Calculated properties

Formula	Space group	System	Functional	Remark	Surface energy [J/m2]
orthorhombic BaPd2Sn(001) surface	Pmmn, No. 59	-	DFT-r2SCAN	-	0.47
monoclinic SrBiO3(111) surface	P2_1/c, No. 14	-	DFT-r2SCAN	perhaps lowered by a distortion	0.68
rhombohedral MnHfO3(11-20) surface	R3c, No. 161	-	DFT-r2SCAN	-	1.55
monoclinic FeBi2F8(010) surface	C2/m, No. 12	3.7 Å slab	DFT-HSE06	-	0.30
orthorhombic CdInF3(101) surface	Pnma, No. 62	-	r2SCAN+rVV10	-	0.42
orthorhombic Hf3AlC(130) surface	Cmcm, No. 63	-	DFT-r2SCAN	-	2.06
γ-LiIO3(100) surface	-	top layer Li, then O	DFT-r2SCAN	-	0.38
tetragonal MgNb2Ir3(110) surface	P4/mmm, No. 123	8.2 Å slab	DFT-r2SCAN	-	2.38
orthorhombic Y2Sc3Pd4Si6(141) surface	Immm, No. 71	-	DFT-r2SCAN	-	1.56
gamma-TeO2(011) surface	-	top layer Te, then 2 O	DFT-r2SCAN	-	0.35
BiInS3	Pnma	(001) surface	DFT-r2SCAN	-	0.13
cubic Ni2GeO4(311) surface	Fd-3m, No. 227	-	r2SCAN+U+rVV10	-	2.09